Computed values

C8H14O12Sr2 (space group #14) was studied in r²SCAN+rVV10, where its one-dimensional rms displacement of Sr atoms at 298 K equals 0.102 Å, its one-dimensional rms displacement of H atoms at 298 K equals 0.187 Å, its one-dimensional rms displacement of C atoms at 298 K equals 0.107 Å and its one-dimensional rms displacement of O atoms at 298 K equals 0.140 Å.

delafossite CuInO2 (space group R-3m) (+1.2% shear strain between [0001] and [1-100]) was studied in PBEsol, where its lowest zone-centre optic mode frequency (negative when imaginary) equals 125.0 cm-1.